First-principles data

According to DFT (r2SCAN), rutile osmium(IV) oxide has a volume of the unit cell of 63.72 Å³, a number of atoms in the cell of 6 and a volume per atom of 10.62 Å³.
According to PBE+U, SrVF6 (Cmme) has a volume of the unit cell (32 atoms) of 415.0 Å³.
According to r2SCAN+rVV10, CuPN2 (I-42d) has a volume of the unit cell of 152.0 Å³, a number of formula units Z of 4 and a volume per atom of 9.500 Å³.
According to LDA+SOC, In₃AlP₄ (R3m, No. 160) has a volume of the unit cell (hexagonal axes, 24 atoms) of 563.4 Å³.
At the r2SCAN+rVV10 level, herbertsmithite (Cu₃Zn(OH)₆Cl₂) shows a volume of the unit cell (hexagonal axes) of 558.9 Å³ and a number of formula units Z of 3.
At the DFT (LDA) level, ScBiSe3 (Cm) shows a volume of the unit cell (Z = 2) of 248.7 Å³.
At the DFT (r2SCAN) level, NbN (Fm-3m) shows a volume of the unit cell of 85.81 Å³ and a number of atoms in the cell of 8.
According to DFT-PBEsol, CoIn₂ (Fddd, No. 70) has a volume of the unit cell of 847.8 Å³ and a number of atoms in the cell of 48.
At the DFT (r2SCAN) level, Y2RePt3Si4 (P-4m2) shows a volume of the unit cell (Z = 1) of 171.0 Å³.
According to optB88-vdW, LiZnH3 (R-3c) has a volume of the unit cell (hexagonal axes) of 296.3 Å³ and a number of atoms in the cell of 30.
According to DFT-PBEsol, In7AlP8 (Pmm2) has a volume of the unit cell of 328.3 Å³, a number of atoms in the cell of 16 and a volume per atom of 20.52 Å³.
According to r2SCAN+D3(BJ)-ATM, CaBiO3 (R3) has a volume of the unit cell (hexagonal axes) of 439.7 Å³ and a number of atoms in the cell of 30.
According to DFT-PBEsol, Ta₂W₃VC₆ (Cm, No. 8) has a volume of the unit cell (24 atoms) of 250.9 Å³.
According to rigid-ion Morse (force field), SnO₂ (tin(IV) oxide) (Fddd, No. 70) has a volume of the unit cell of 1159 Å³ and a number of formula units Z of 16.
According to SevenNet-l3i5 (machine-learned potential), Ca₂Zr₃O₈ (C2/m, No. 12) has a volume of the unit cell of 383.7 Å³ and a number of formula units Z of 2.
According to DFT-PBEsol, Sc₃HfN₄ (Cmmm, No. 65) has a volume of the unit cell of 178.7 Å³ and a number of formula units Z of 2.
According to DFT (r2SCAN), TaNi₆Ga (P-6m2, No. 187) has a volume of the unit cell of 92.24 Å³ and a number of atoms in the cell of 8.
According to LAK, LaIr₂GeSi (I4mm, No. 107) has a volume of the unit cell (10 atoms) of 186.1 Å³.
At the DFT-PBEsol level, Sr₂N (distrontium nitride) (R-3m, No. 166) shows a volume of the unit cell (hexagonal axes, Z = 3) of 258.2 Å³.
According to DFT (r2SCAN), Zr₁₀AlGaSi₆ (P-31m, No. 162) has a volume of the unit cell of 333.4 Å³, a number of formula units Z of 1 and a volume per atom of 18.52 Å³.
According to SevenNet-l3i5 (machine-learned potential), Sr₂TiPbO₆ (I4/m, No. 87) has a volume of the unit cell of 274.3 Å³ and a number of atoms in the cell of 20.
According to r2SCAN+rVV10, C4H4Al2Br6N2 (P21/c) has a volume of the unit cell of 723.2 Å³ and a number of formula units Z of 2.
At the DFT-PBE level, B2 ScRu (Pm-3m, No. 221) shows a volume of the unit cell (2 atoms) of 33.07 Å³.
At the vdW-DF-cx level, GaAlNAs (Pmn2₁, No. 31) shows a volume of the unit cell (Z = 2) of 127.7 Å³ and a volume per atom of 15.96 Å³.
At the DFT (r2SCAN) level, LiTl₃O₄ (I-42m, No. 121) shows a volume of the unit cell (16 atoms) of 263.8 Å³.
At the PET-OMat-S (machine-learned potential) level, CeAu₄ZnGa (I-4m2, No. 119) shows a volume of the unit cell of 276.7 Å³ and a number of atoms in the cell of 14.
At the DFT-PBEsol level, TaNbAsBi (Pmm2, No. 25) shows a volume of the unit cell of 158.1 Å³ and a number of formula units Z of 2.
According to DFT (r2SCAN), Cd2Sb2O7 (Fd-3m) has a volume of the unit cell of 1092 Å³ and a number of formula units Z of 8.
At the r2SCAN+rVV10 level, CsNi₃Ge₂Si₂ (R-3m, No. 166) shows a volume of the unit cell (hexagonal axes) of 893.8 Å³ and a number of atoms in the cell of 48.
According to hybrid DFT (HSE06), Ta₃VCrN₅ (R3m, No. 160) has a volume of the unit cell (hexagonal axes, 30 atoms) of 302.4 Å³.
At the DFT (r2SCAN) level, Ta₃C (P6₃22, No. 182) shows a volume of the unit cell of 121.2 Å³ and a number of atoms in the cell of 8.
At the DFT-PBE level, GeSi5P7N (Pm) shows a volume of the unit cell (14 atoms) of 297.4 Å³ and a volume per atom of 21.24 Å³.